Crystal; Space group; Theory; Remark; Result
Au1 Pd4 Sc1; Cmmm, orthorhombic; PBEsol; -; "volume of the conventional unit cell 185.9 Å³; number of atoms in the cell 12"
As1 Au1 Ca2; Fm-3m, cubic; PBEsol; -; "volume of the conventional unit cell 365.6 Å³; number of atoms in the cell 16; volume per atom 22.85 Å³"
Au1 La1; Pnma, orthorhombic; LDA; -; "volume of the conventional unit cell 206.0 Å³; number of formula units Z 4"
Bi1 Cl6 Lu1; R3, rhombohedral; r2SCAN; -; "volume of the conventional unit cell (hexagonal axes) 763.9 Å³; number of formula units Z 3"
thulium; P6_3/mmc, hexagonal; PET-OMat-S (machine-learned potential); -; volume of the conventional unit cell (2 atoms) 60.90 Å³
copper metasilicate; Pmma, orthorhombic; LDA; "not the ground state; doubtful: it relaxed to a cell whose proportions differ from the given one's by over 8%"; "volume of the conventional unit cell 104.8 Å³; number of formula units Z 2"
calcium hydrogen difluoride; Fddd, orthorhombic; PBE; -; "volume of the conventional unit cell (Z = 8) 623.3 Å³; volume per atom 11.13 Å³"
Ge3 Ir1 La1; I4mm, tetragonal; r2SCAN; -; "volume of the conventional unit cell 200.0 Å³; number of atoms in the cell 10; volume per atom 20.00 Å³"